Tl(H2S)(SH) in P-1 | r2SCAN+rVV10 | E_f: -0.21 eV per atom